MoO3-II (space group P21/m); r²SCAN+rVV10; cell volume: 98.80 Å³; number of atoms in the cell: 8; volume per atom: 12.35 Å³
Hg2Zn2S3Se (space group Cm); r2SCAN; cell volume V: 374.9 Å³; number of formula units Z: 2
As2Ge3P (space group C2/m); r2SCAN; volume of the unit cell (24 atoms): 583.2 Å³; volume per atom: 24.30 Å³
B3Ni (space group Pm-3); r2SCAN; unit cell volume (32 atoms): 247.0 Å³